Calculated properties

When the Sc-Pd-Al compound ScPdAl3 (Pnma) is calculated with DFT-r2SCAN, the Bader volume averaged over Sc sites is 13.0 Å³, the Bader volume averaged over Pd sites is 32.9 Å³ and the Bader volume averaged over Al sites is 14.0 Å³.
We ran r2SCAN with HSE06 band edges on Pr on Al's site in AlN (F-43m) and found that its zero-phonon energy for electron capture at a centre of charge +1 is 3.52 eV, its E_rel (e⁻ capture at q = +1) is 0.70 eV, its average phonon energy for electron capture in charge state +1 is 72 meV, its lower bound on the HR factor for electron capture at charge +1 is 9.7, its classical CC-diagram barrier to nonradiative electron trapping by a defect of charge +1 is 2.83 eV and its vertical emission energy for radiative electron capture by the +1 state is 2.82 eV.
When the 189Os Mössbauer spectrum of Cs3OsCl7 (P4/mbm) is calculated with r2SCAN+rVV10, the δ(Os) relative to the ¹⁸⁹Ir source is 0.95 mm/s.
We ran r2SCAN with HSE06 band edges on an interstitial hydrogen atom in Ba2SrWO6 (barium strontium tungsten oxide) (C2/m) and found that its zero-phonon line (ZPL) for hole capture at q = 0 is 3.79 eV, its lattice reorganization energy λ (h⁺ capture, initial q = 0) is 0.96 eV, its mean phonon energy Eph for capture of a hole by the 0 charge state is 79 meV, its ΔEb (classical, nonradiative hole capture, q = 0) is 2.07 eV, its PL peak position for radiative hole capture by the 0 charge state is 2.83 eV and its emission linewidth at 300 K for hole capture by the 0 charge state is 0.68 eV.
When CuCoAlO4 (copper cobalt aluminum oxide) (P4_1) is calculated with r2SCAN+U, the O 2p electron count per atom (filled states) is 5.1 and the band center ε_2p − E_VBM of occupied O states is -3.32 eV.
When Cu1 Na1 O4 P1 (P2_1/c) is calculated with DFT-r2SCAN, the electron effective mass at 7° from the c axis is 5.2 m₀, the conduction-band effective mass along b is 24 m₀ and the effective mass of electrons at an angle of 7° to the normal of the (100) plane is 44 m₀.
We ran r2SCAN-L on filled skutterudite CeFe4P12 (Im-3) and found that its E_f is -0.60 eV/atom.
When Ba4Ru2WO12 (barium ruthenium tungsten oxide) (R3m) is calculated with DFT-r2SCAN, the E_f is -2.39 eV/atom.
We ran DFT (LDA) on PbSe2 (lead selenide) (Pa-3) and found that its calculated bandgap energy is 0.33 eV.
We ran DFT-HSE06 on silicon-site indium in amorphous SiN (atomic ratio Si:N = 42.9:57.1) (avg. over sites) (remark: this method failed its lab check in oxides; a learned potential made the glass; the carrier often lies away from the defect) and found that its (0/-) defect level above the top of the valence band is 0.80 eV, its (0/-) defect level below the bottom of the conduction band is 3.41 eV, its (-/2-) defect level above the top of the valence band is 3.43 eV, its (-/2-) defect level below the bottom of the conduction band is 0.78 eV, its (2-/3-) defect level above the top of the valence band is 3.42 eV and its (2-/3-) defect level below the bottom of the conduction band is 0.79 eV.
We ran DFT-r2SCAN on B1 Co4 Ge1 (Pnma) and found that its ρλ figure of merit along the worst transport axis is 65.8 ×10⁻¹⁶ Ω m².
We ran r2SCAN with HSE06 band edges on a film of HfLu on ZrO2 (remark: a learned potential made the glass; doubtful) and found that its Schottky barrier height for holes is 4.301 eV.
When the (11-20) surface of TiVInC (titanium vanadium indium carbide) (P6_3mc) (thickness t = 7.6 Å) is calculated with DFT-PBEsol, the surface energy σ is 2.42 J m-2.
When Ba1 N1 Nb3 O7 (Cm) is calculated with r2SCAN shifted to the HSE06 gap, the long-wavelength refractive index is 2.23, the electronic contribution to the dielectric constant is 4.97, the real part of the complex refractive index at 589 nm is 2.36, the long-wavelength refractive-index anisotropy is 0.136, the 589 nm birefringence is 0.251 and the photon energy at which the direct absorption coefficient reaches 1 μm⁻¹ is 2.52 eV.
When Ge1 Mg2 Pb1 Sb4 (I-4) is calculated with MACE-MPA-0 (machine-learned potential), the lowest q = 0 optical phonon frequency ν_opt (minus sign if imaginary) is 33.40 1/cm.
When magnesium-site aluminum in Mg3WN4 (magnesium tungsten nitride) (Pmn2_1) (4b (0.25 0.33 0.5), allowed μi giving the lowest defect E_form) is calculated with r2SCAN with HSE06 band edges (remark: further charges may be stable), the defect formation enthalpy with the Fermi energy at midgap is 0.54 eV.